r2SCAN predicts that LiMgSc5V2N8 (P3m1) has a unit cell volume of 178.0 Å³, a number of formula units Z of 1 and a volume per atom of 10.47 Å³.
PBEsol predicts that Sc4PAsBiSb (P2/m) has a volume of the conventional unit cell (Z = 1) of 175.0 Å³ and a volume per atom of 21.88 Å³.
PBE gives ScNiAl (Cmcm) a volume of the unit cell (24 atoms) of 375.8 Å³.
r2SCAN gives PdSbTe (P213) a unit cell volume of 288.8 Å³, a number of formula units Z of 4 and a volume per atom of 24.07 Å³.
r2SCAN predicts that MnRh4ZnGa2 (P4/mmm) has a conventional cell volume of 108.0 Å³ and a number of atoms in the cell of 8.
PBEsol predicts that Zr2N2O (I4/mmm) has a volume of the unit cell of 175.3 Å³ and a number of atoms in the cell of 10.
LDA gives Mg6In2O (P4/mmm) a unit cell volume of 163.2 Å³ and a number of formula units Z of 1.
BEEF-vdW gives NiAs-type RhBi (P63/mmc) a volume of the unit cell (Z = 2) of 88.54 Å³.
r2SCAN predicts that stillwellite-type CaBPO5 has a unit cell volume of 255.4 Å³, a number of atoms in the cell of 24 and a volume per atom of 10.64 Å³.
PBEsol gives Ni3Sn2Sb2 (Cm) a volume of the unit cell (Z = 2) of 248.8 Å³.
r2SCAN predicts that Mg2HfSbO6 (R3) has a unit-cell volume (hexagonal axes, 30 atoms) of 344.6 Å³.
PBEsol gives Ni7Ga3 (C2/m) a volume of the conventional unit cell of 223.2 Å³, a number of atoms in the cell of 20 and a volume per atom of 11.16 Å³.
r2SCAN predicts that V7Mo (R-3m) has a unit cell volume (hexagonal axes) of 654.7 Å³ and a number of atoms in the cell of 48.
r2SCAN+rVV10 gives Rb6NbI12 (R-3) a volume of the unit cell (hexagonal axes) of 3087 Å³, a number of formula units Z of 3 and a volume per atom of 54.15 Å³.
PET-OMAD-S (machine-learned potential) predicts that In5PAs4 (I-4) has a cell volume V (20 atoms) of 553.1 Å³.
PBEsol gives YbSb2O4Cl (P4/mmm) a volume of the unit cell of 119.4 Å³ and a number of atoms in the cell of 8.